crystal	symmetry	method	result
ZnLiRb2F6	R-3m, No. 166	r2SCAN	cell volume V (hexagonal axes, Z = 6) 844.8 Å³
calcite (CaCO3)	-	B3LYP	cell volume V (hexagonal axes) 378.6 Å³; number of atoms in the cell 30
CeTe3	Cmcm, No. 63	optB86b-vdW	unit cell volume 492.5 Å³; number of atoms in the cell 16; volume per atom 30.78 Å³
In2PSb	P4/mmm, No. 123	WC	unit cell volume 96.46 Å³; number of formula units Z 1
Co2HfGe2	I4/mmm	PET-OMat-S (machine-learned potential)	volume of the conventional unit cell (10 atoms) 145.3 Å³
CuScOSe	P4/nmm	LDA	unit-cell volume 110.9 Å³; number of atoms in the cell 8
Mg4InGaAs2N8	Pm	MACE-MPA-0 (machine-learned potential)	conventional cell volume 203.5 Å³; number of formula units Z 1
Sn4O9P2	I-4, No. 82	r2SCAN	cell volume (Z = 2) 508.2 Å³
Sc4CaSi3O13	P63, No. 173	r2SCAN	cell volume V 467.9 Å³; number of atoms in the cell 42
ZnAu2SnS4	I-4	r²SCAN+rVV10	volume of the unit cell (16 atoms) 355.8 Å³
L12 Ni3Pt	-	PBE	volume of the unit cell (4 atoms) 48.82 Å³
BaMn2P2	I4/mmm	PBEsol	cell volume (Z = 2) 179.1 Å³